DFT results

Boltzmann equation in r²SCAN+U predicts that CrWO4 (chromium tungsten oxide) (space group Cmmm, orthorhombic) (temperature: 300) (remark: without scattering by spins) has a r2SCAN+U direction-averaged lattice thermal conductivity κ_L at room temperature of 40.5 W/(m·K), a lowest directional κ_L at room temperature (r2SCAN+U, phonon BTE) of 28.17 W/(m·K) and a lattice thermal conductivity anisotropy κ_max/κ_min at room temperature (r2SCAN+U, BTE) of 2.25.